* hafnon (hafnium(IV) silicate), Mo-for-Si substitution (Mo_Si), Δμ at the growth limit of lowest defect ΔHf: r²SCAN with HSE06 band edges formation energy in the +2 charge state with the Fermi level at the valence band maximum -4.00 eV, formation energy in the +1 charge state with the Fermi level at the valence band maximum -1.02 eV, formation energy in the 0 charge state with the Fermi level at the valence band maximum 2.75 eV, formation energy in the -1 charge state with the Fermi level at the valence band maximum 7.96 eV, formation energy in the -2 charge state with the Fermi level at the valence band maximum 14.50 eV, formation energy in the -3 charge state with the Fermi level at the valence band maximum 20.68 eV
* Y4Al4O11 (yttrium aluminum oxide) in P1, no. 1, O vacancy (V_O), lattice site 1a (0.22 0.84 0.71), growth environment most favourable for its incorporation: r²SCAN with HSE06 band edges (remark: The perfect crystal gains by a distortion that a defect or a carrier set off in another calculation, so it is probably unstable at 0 K, and these numbers are for the undistorted form) formation energy in the +2 charge state with the Fermi level at the valence band maximum 1.09 eV, formation energy in the +1 charge state with the Fermi level at the valence band maximum 0.55 eV, formation energy in the 0 charge state with the Fermi level at the valence band maximum 1.04 eV, formation energy in the -1 charge state with the Fermi level at the valence band maximum 3.12 eV, formation energy in the -2 charge state with the Fermi level at the valence band maximum 5.59 eV
* inverse spinel magnesium orthostannate in Imma, no. 74, Sb-for-Sn substitution (Sb_Sn), Δμ at the growth limit of lowest defect ΔHf: r²SCAN with HSE06 band edges (remark: further charges may be stable) formation energy in the +1 charge state with the Fermi level at the valence band maximum -3.01 eV, formation energy in the -1 charge state with the Fermi level at the valence band maximum 5.76 eV
* CaGa2O4 in Pna21, Ga vacancy, site 4a at 0.15 0.24 0.35, in the growth that favours it most: r²SCAN with HSE06 band edges (remark: further charges may be stable) formation energy in the -3 charge state with the Fermi level at the valence band maximum 12.24 eV
* tricalcium tellurate (Ca3TeO6) in P21/c, no. 14, Cl-for-O substitution (Cl_O), Wyckoff site 4e at 0.26, 0.73, 0.43, growth conditions giving the lowest defect formation energy: r²SCAN with HSE06 band edges formation energy in the +1 charge state with the Fermi level at the valence band maximum -0.48 eV, formation energy in the 0 charge state with the Fermi level at the valence band maximum 3.44 eV, formation energy in the -1 charge state with the Fermi level at the valence band maximum 7.47 eV
* MgHgS2 in P3m1, interstitial Hg, in the growth that favours it most: r²SCAN with HSE06 band edges (remark: further charges may be stable) formation energy in the +2 charge state with the Fermi level at the valence band maximum -0.68 eV, formation energy in the 0 charge state with the Fermi level at the valence band maximum 2.15 eV
* Ga2TeSe2 in I41md, no. 109, Te-on-Ga antisite defect (Te_Ga), Δμ at the growth limit of lowest defect ΔHf: r²SCAN+rVV10 with HSE06 band edges (remark: further charges may be stable; From another starting structure this defect rearranged the whole cell, so a lower form exists, its energies are upper limits, and its levels may be wrong) formation energy in the -3 charge state with the Fermi level at the valence band maximum 6.43 eV
* SrLaInO4 (strontium lanthanum indium oxide) in Pca21, no. 29, Zr-for-La substitution (Zr_La), Δμ at the growth limit of lowest defect ΔHf: r²SCAN with HSE06 band edges formation energy in the +1 charge state with the Fermi level at the valence band maximum -1.39 eV, formation energy in the -1 charge state with the Fermi level at the valence band maximum 6.60 eV
* ScSiSe3 in R-3, no. 148, Sc vacancy (V_Sc), Δμ at the growth limit of lowest defect ΔHf: r²SCAN+rVV10 with HSE06 band edges formation energy in the -2 charge state with the Fermi level at the valence band maximum 5.73 eV, formation energy in the -3 charge state with the Fermi level at the valence band maximum 6.86 eV
* ε-Bi2O3 in Pccn, Fe on Bi's site, in the growth that favours it most: r²SCAN with HSE06 band edges formation energy in the 0 charge state with the Fermi level at the valence band maximum 1.57 eV, formation energy in the -1 charge state with the Fermi level at the valence band maximum 3.83 eV
* KCu2NbSe4 in Ama2, interstitial H, in the growth that favours it most: r²SCAN+rVV10 with HSE06 band edges formation energy in the +1 charge state with the Fermi level at the valence band maximum 0.81 eV, formation energy in the 0 charge state with the Fermi level at the valence band maximum 2.16 eV, formation energy in the -1 charge state with the Fermi level at the valence band maximum 3.17 eV
* trizinc diarsenate (Zn3(AsO4)2) in P21/c, no. 14, Al-for-Zn substitution (Al_Zn), lattice site 2a (0 0 0), growth environment most favourable for its incorporation: r²SCAN with HSE06 band edges (remark: further charges may be stable) formation energy in the +1 charge state with the Fermi level at the valence band maximum -2.27 eV, formation energy in the -1 charge state with the Fermi level at the valence band maximum 5.97 eV